First-principles data

1. Ni4GeSi (Pmn2_1, No. 31): PET-OMat-S (machine-learned potential) unit cell volume 137.3 Å³, number of formula units Z 2
2. Ta4W3Ru (Fmmm, No. 69): r2SCAN meta-GGA volume of the unit cell (Z = 8) 1061 Å³
3. Au4P2S6 (P-1, No. 2): rev-vdW-DF2 cell volume 273.5 Å³, number of atoms in the cell 12
4. TaPd2Cu (I4/mmm): EAM (force field) (remark: doubtful: it relaxed to a cell whose proportions differ from the given one's by over 8%) cell volume 118.2 Å³, number of atoms in the cell 8
5. K3CdB5O10 (P2_1/c, No. 14): B3LYP (remark: it relaxed far from the starting structure) unit cell volume 1136 Å³, number of formula units Z 4
6. Cs2KGaF6 (Fm-3m, No. 225): PET-OMat-S+D3(BJ) (machine-learned potential) unit cell volume (40 atoms) 744.7 Å³
7. Li4Cu2AlSn (P-4m2, No. 115): r2SCAN meta-GGA unit cell volume 115.6 Å³, number of atoms in the cell 8, volume per atom 14.45 Å³
8. AuAlS2 (C2, No. 5): PBE0 unit cell volume 367.3 Å³, number of atoms in the cell 16
9. BaHOBr (P3m1): MACE-MPA-0 (machine-learned potential) unit cell volume 92.49 Å³, number of formula units Z 1
10. AgInSb (Ima2): r2SCAN-L cell volume 290.3 Å³, number of atoms in the cell 12
11. Ca4AgZn (P4/mmm, No. 123): DFT-LDA conventional cell volume 166.2 Å³, number of atoms in the cell 6
12. Ti2CoGa (F-43m): r2SCAN meta-GGA unit cell volume (Z = 4) 226.1 Å³